crystal  symmetry  system  functional  remark  result
ZrVS₄  C2/m  -  r2SCAN+rVV10  -  wavelength of the reflectance dip 420 nm; reflectance at the dip minimum 29 %
Nb₃NiAl₃Si₂  P6̄2m  -  r2SCAN  -  interband contribution to ε2 at 0.5 eV 63; interband contribution to ε2 at 0.75 eV 48; interband contribution to ε2 at 1 eV 29; interband contribution to ε2 at 1.25 eV 32; interband contribution to ε2 at 1.5 eV 49; interband contribution to ε2 at 2 eV 16
copper tantalum sulfide  Pmn2₁  -  r2SCAN shifted to the HSE06 gap  -  calculated absorption edge offset above Eg 0.31 eV; direct absorption onset at α = 10 μm⁻¹ 2.34 eV; coefficient of direct absorption for 589 nm light 0.82 per μm; maximum theoretical PV efficiency for a 0.5-micrometer-thick absorber (direct absorption only) 17.5 %
P4/mmm FePt(001) on Fm-3m Cu(100)  -  -  r2SCAN+rVV10  -  ideal work of separation (W_sep) 3.72 J/m²; minimum distance across the interface d_min 2.39 Å; Φ(FePt) − Φ(Cu) -0.22 eV
Ti₂Pt₂In  P4₂/mnm  -  r2SCAN  -  orbital-resolved DOS at EF for Ti 3d (eV⁻¹ per Ti atom) 0.97; orbital-resolved DOS at EF for Pt 5d (eV⁻¹ per Pt atom) 0.17; orbital-resolved DOS at EF for In 5s (eV⁻¹ per In atom) 0.025; orbital-resolved DOS at EF for In 5p (eV⁻¹ per In atom) 0.32
La3Ni4Si4  Immm  (010) surface, ending in La3Ni4Si4 over La3Ni4Si4  r2SCAN  -  specific surface energy 1.40 J/m²
Rb₂TbScTe₄  P2/m  vacancy on the Tb sublattice, in the growth regime where the defect forms most readily  r2SCAN+rVV10 with HSE06 band edges  further charges may be stable  formation energy in the +1 charge state with the Fermi level at the valence band maximum 1.62 eV; formation energy in the -1 charge state with the Fermi level at the valence band maximum 3.04 eV; formation energy in the -2 charge state with the Fermi level at the valence band maximum 3.53 eV; formation energy in the -3 charge state with the Fermi level at the valence band maximum 4.53 eV
C6H14CuN4O12  P-1  -  r2SCAN+rVV10  -  calculated smallest valence-to-conduction band separation at the same k-point 1.69 eV
Na₃Pa₂NpTe₆  C2/m  -  r2SCAN+rVV10  -  net spin moment 0.00 Bohr magnetons per atom
C₃₂H₂₈Cu₂N₄O₁₂  P1̄  -  r2SCAN+rVV10  -  Bader partial charge averaged over N sites -1.30 e; Bader partial charge averaged over H sites 0.17 e; Bader partial charge averaged over Cu sites 1.22 e; Bader partial charge averaged over C sites 0.40 e; Bader partial charge averaged over O sites -1.24 e
Mg₂La₂Pd  I4/mmm  under biaxial strain of +1.5% in the (001) plane  PBEsol  -  strain energy per atom 2.055 meV/atom; average in-plane stress (tensile positive) 0.762 GPa
Hf₂NbTe₂  I4/mmm  -  r2SCAN  -  resistivity ρ at 300 K 39.0 μΩ cm
wurtzite AlN  P63mc  Be on Al's site next to a vacancy of Al  HSE06  Be_Al–v_Al can rearrange into a lower defect; v_Al can rearrange into a lower defect  Eb for (Be(Al)–V(Al))× formed from Be(Al)× + V(Al)× (energy cost of separating the pair) 0.70 eV; Eb for (Be(Al)–V(Al))′ formed from Be(Al)′ + V(Al)× (energy cost of separating the pair) 0.18 eV; Eb for (Be(Al)–V(Al))′′ formed from Be(Al)′ + V(Al)′ (energy cost of separating the pair) -0.07 eV; Eb for (Be(Al)–V(Al))′′′ formed from Be(Al)′ + V(Al)′′ (energy cost of separating the pair) -0.52 eV
MgYPt₆  P4/mmm  neutral antisite Y on the Pt sublattice (next to 4 Mg and 8 Pt), cell size N_atoms = 32  PBEsol  -  electronic DOS in a window of about ±0.4 eV centered on the Fermi energy 0.606 states/eV per atom
erbium(III) sulfide  Pnma  -  r2SCAN  -  energy spacing of the two uppermost valence bands 0.23 eV
A-site-ordered perovskite YCu₃Fe₄O₁₂  -  -  r2SCAN+U  -  E_form -1.61 eV/atom